Calculated properties

crystal & symmetry & theory & result \\
\hline
Na₃AgHf₂Se₆ & C2/m & r2SCAN shifted to the HSE06 gap & RI (λ = 589 nm, ⊥ ab plane) 2.69; n (E ∥ b, λ = 589 nm) 3.13; refractive index na at 589 nm 3.18 \\
C4H6Cl2CuN2O2 & Pc & r2SCAN+rVV10 shifted to the HSE06 gap & n (E ∥ b, λ = 589 nm) 1.71; refractive index at 589 nm approximately along c* 1.84; real part of the refractive index at 589 nm with the electric field 7° off the a axis 1.93 \\
HgCrBr3 & R-3 & r2SCAN+U+rVV10 shifted to the HSE06 gap & ordinary refractive index at 589 nm 2.37; n (E ∥ c, λ = 589 nm) 2.28 \\